compound	symmetry	method	ħω_p (intraband, unscreened) [eV]	minimum unscreened plasma energy over polarizations [eV]	ħω of the lowest plasmon [eV]	plasmonic quality factor −ε1/ε2 at 633 nm	solar absorptance of an opaque sample [%]	T_vis of a 10 nm film [%]
AgCa₂Pt	P2₁/m	r2SCAN	3.98	3.32	8.97	0.22	46	35